DFT results

## Cd3Se2S in Cc, No. 9
r²SCAN's bands fitted to HSE06's (with spin-orbit coupling) results
E_CBM − E_VBM of the bands used (HSE06+SOC): 1.60 eV

## YAgTe2 in P-42_1m, No. 113, temperature: 600, bands: hse06, carriers: holes, doping: 19
r²SCAN's bands fitted to HSE06's (with spin-orbit coupling) results
E_CBM − E_VBM of the bands used (HSE06+SOC): 1.38 eV

## SnGeSeS in Pmc2_1, No. 26
r²SCAN's bands fitted to HSE06's (with spin-orbit coupling) results
E_CBM − E_VBM of the bands used (HSE06+SOC): 0.78 eV